| Formula | Symmetry | Case | Theory | Result | measured |
|---|---|---|---|---|---|
| La2Cr2O3S2 | I4/mmm | - | r2SCAN meta-GGA | calculated density 5.55 g/cm3; decomposition energy (negative if stable) 70 meV/atom; energy of cohesion 5.77 eV per atom; DOS at the Fermi level 0.05 per eV per atom | - |
| ThMnCo4 | P63mc | - | r2SCAN meta-GGA | calculated density 9.82 g/cm3; energy of cohesion 4.73 eV per atom; DOS at the Fermi level 0.70 per eV per atom | - |
| rhombohedral Ti6Cd13LiCl38 | R-3 | - | r2SCAN meta-GGA | calculated density 3.55 g/cm3; decomposition energy (negative if stable) 61 meV/atom; energy of cohesion 3.08 eV per atom; DOS at the Fermi level 0.13 per eV per atom | - |
| orthorhombic AgCs3Se2 | Ibam | - | r2SCAN meta-GGA | calculated density 4.01 g/cm3; energy of cohesion 2.67 eV per atom | - |
| tetragonal Mg2LaSi2H | P4/mmm | - | r2SCAN meta-GGA | calculated density 3.76 g/cm3; decomposition energy (negative if stable) 4 meV/atom; energy of cohesion 3.68 eV per atom; DOS at the Fermi level 0.16 per eV per atom | - |
| PdGeS | Pca21 | - | r2SCAN meta-GGA | calculated density 6.77 g/cm3; decomposition energy (negative if stable) -29 meV/atom; energy of cohesion 4.14 eV per atom | - |
| ThSe | P63/mmc | - | r2SCAN meta-GGA | calculated density 9.76 g/cm3; decomposition energy (negative if stable) 55 meV/atom; energy of cohesion 5.90 eV per atom; DOS at the Fermi level 0.71 per eV per atom | ThSe (NaCl type, Fm-3m): density = 10.16 g/cm³ (X-ray density, X-ray diffraction) |
| orthorhombic RuHfGe | Pnma | no spin | r2SCAN meta-GGA | calculated density 11.87 g/cm3; energy of cohesion 6.27 eV per atom; DOS at the Fermi level 0.20 per eV per atom | - |
| tetragonal CeNaTe2 | I4_1/amd | - | r2SCAN meta-GGA | calculated density 5.13 g/cm3; decomposition energy (negative if stable) 16 meV/atom; energy of cohesion 3.99 eV per atom | - |
| monoclinic Sn2KCsO3 | Cm | - | r2SCAN meta-GGA | calculated density 4.54 g/cm3; decomposition energy (negative if stable) 40 meV/atom; energy of cohesion 3.91 eV per atom | - |
| MnFe2CoB4 | Imm2 | - | r2SCAN meta-GGA | calculated density 6.91 g/cm3; decomposition energy (negative if stable) 34 meV/atom; energy of cohesion 5.55 eV per atom; DOS at the Fermi level 0.38 per eV per atom | - |
| orthorhombic BaSi | Cmcm | - | r2SCAN meta-GGA | calculated density 4.34 g/cm3; decomposition energy (negative if stable) -30 meV/atom; energy of cohesion 3.88 eV per atom; DOS at the Fermi level 0.24 per eV per atom | density = 4.433 g/cm³ (X-ray) |